1. ordered Sc0.75In0.25N [Cmmm, No. 65]: HSE06 computed direct band gap 1.867 eV
2. Rb2CdGeSe4 [I-4, No. 82], fixed K2CdGeSe4 cell: GW (G0W0 from r²SCAN) computed direct band gap 3.146 eV, median optical excitation energy 6.909 eV